Computed values

- RbCaUI₆ (P3̄1c): r2SCAN+U heat of formation -1.58 eV atom⁻¹
- CoRuIr₆ (P4/mmm): DFT-r2SCAN electric field gradient (EFG) Vzz at cobalt nuclei 3.15 ×10²¹ V/m², electric field gradient asymmetry η at the cobalt nucleus 0.39, absolute value of the nuclear quadrupole coupling constant of cobalt 32.0 MHz, highest-frequency Co NQR line 6.76 MHz, electric field gradient (EFG) Vzz at ruthenium nuclei 0.37 ×10²¹ V/m²
- Sr2Hf3O8 (C2/m): DFT-r2SCAN hole effective mass along [010] 1.7 m_e, hole eff. mass (7° from c) 3.8 m_e, hole effective mass at 7 degrees from the direction perpendicular to the bc plane 8.6 m_e
- Cs₃TaO₂S₂ (Imm2), on the lattice of Cs3VO2S2: DFT-PBEsol frequency of the lowest Γ-point optical mode (negative values denote imaginary frequencies) -45.02 cm⁻¹, average electronic part of the relative permittivity 3.261, orientationally averaged refractive index in the long-wavelength limit 1.806